Pd<sub>2</sub>Co<sub>3</sub>V (P-62m) by DFT-r2SCAN -> magnetic moment 4.15 μB/formula unit
RaLuCuSe3 (C2/m) by DFT-r2SCAN -> magnetic moment 0.00 μB per formula unit
Zn3GaFeO6 (R3m) by EV93 (remark: another spin order may be lower) -> total magnetic moment 2.67 μB/formula unit
InSc<sub>3</sub>O (P6<sub>3</sub>/mmc) by DFT-r2SCAN -> net magnetic moment 1.54 μB/formula unit
copper niobate (P4<sub>2</sub>/mnm) by optB86b-vdW+U -> total spin moment 1.00 μB/formula unit
CoRb<sub>2</sub>Te<sub>2</sub>O<sub>6</sub> (C2/m) by PBE+U -> magnetic moment per formula unit 0.00 μB
GaIn<sub>3</sub>Ni<sub>8</sub>Fe<sub>4</sub> (Pm-3m) by AM05 (remark: another spin order may be lower) -> total magnetic moment 13.34 μB/formula unit
AlFeV (Imma) by DFT-r2SCAN -> net moment 0.00 μB/formula unit
Bi<sub>6</sub>Ba<sub>5</sub>O<sub>18</sub> (P321) by DFT-r2SCAN -> net moment m per formula unit 0.00 Bohr magnetons
Fe<sub>2</sub>MnScC (P4/mmm) by DFT-HSE06 -> total spin moment 7.51 μB/formula unit
PtCo (Pm-3m) by DFT (LDA) (remark: another spin order may be lower) -> total magnetic moment per formula unit 2.04 μB
platinum manganese (Pmma) by HSEsol (remark: not the ground state; doubtful) -> magnetic moment per formula unit 4.73 μB
CrKSbAsS<sub>7</sub> (P1) by DFT-PBEsol (remark: another spin order may be lower) -> magnetic moment 3.00 μB per formula unit
RuZrF<sub>8</sub> (C2/m) by r²SCAN+rVV10 -> net moment per formula unit 0.00 μB
ZrHfSe<sub>4</sub> (P-3m1) by r²SCAN+rVV10 -> net moment per formula unit 0.00 μB
Zr<sub>3</sub>Sr<sub>2</sub>O<sub>8</sub> (C2/m) by DFT-r2SCAN -> total spin moment 0.00 μB/formula unit
ruthenium(III) bromide (C2/m) by DFT (LDA) (remark: another spin order may be lower) -> net moment 0.99 μB/formula unit
IrFe<sub>3</sub>Ti<sub>2</sub> (P6<sub>3</sub>/mmc) by DFT-r2SCAN -> total magnetic moment 5.35 μB/formula unit
In<sub>4</sub>Pt<sub>4</sub>Co<sub>4</sub>Zr<sub>3</sub>Hf (P-43m) by LAK (remark: another spin order may be lower) -> net magnetisation 7.74 μB per formula unit
Li4GaAl3O8 (C2) by DFT-r2SCAN -> net magnetic moment 0.00 μB per formula unit
Fe<sub>2</sub>Mg<sub>2</sub>Sc<sub>5</sub> (Cmce) by DFT-r2SCAN -> magnetic moment 1.5 μB/formula unit
W<sub>2</sub>HfO<sub>2</sub>Se<sub>4</sub> (P-3m1) by r²SCAN+rVV10 -> net moment m per formula unit 0.00 Bohr magnetons
TiKON (Pca2<sub>1</sub>) by DFT-r2SCAN -> magnetic moment per formula unit 0.00 μB
Mn<sub>2</sub>CaTl<sub>2</sub>Te<sub>4</sub> (C2/m) by DFT-r2SCAN -> total magnetic moment 0.00 μB per formula unit
MgBa<sub>4</sub>TeO<sub>8</sub> (Cmmm) by r²SCAN+rVV10 -> total magnetic moment 0.00 μB/formula unit
Pt<sub>3</sub>Sr<sub>7</sub> (P6<sub>3</sub>mc) by DFT-PBE -> magnetic moment 0.00 μB per formula unit
AlNiTa (Cmcm) by DFT-r2SCAN (remark: the magnetic order is undecided) -> net moment 0.00 μB/formula unit
Cu2SiSe2S (Cmc21) by DFT-r2SCAN -> total magnetic moment per formula unit 0.00 μB
Bi<sub>2</sub>Sr<sub>2</sub>Ra<sub>4</sub>O<sub>11</sub> (C2) by DFT-r2SCAN -> net moment m per formula unit 0.00 Bohr magnetons
BeZnSi<sub>2</sub>N<sub>4</sub> (I-4) by r²SCANh -> net magnetisation 0.00 μB per formula unit
CuCo<sub>4</sub>Nb (F-43m) by WC -> total magnetic moment 2.56 μB per formula unit
Ni<sub>5</sub>PdMn<sub>2</sub> (Pmmm) by DFT-PBEsol (remark: another spin order may be lower) -> total spin moment 9.20 μB per formula unit